DFT (PBEsol) gives V$_{3}$PbC (space group Cmcm, no. 63) a cell volume V of 279.7 Å³ and a number of formula units Z of 4.

DFT (r2SCAN) predicts that Cd3Zn3S5Te (space group P3m1) has a cell volume V (12 atoms) of 286.8 Å³.

r²SCAN+U predicts that CaMoTeO6 (space group P-421m) has a cell volume V of 259.9 Å³ and a number of formula units Z of 2.

DFT (r2SCAN) predicts that Be$_{8}$ZrTa$_{3}$ (space group Fmmm, no. 69) has a cell volume V of 569.1 Å³ and a number of formula units Z of 4.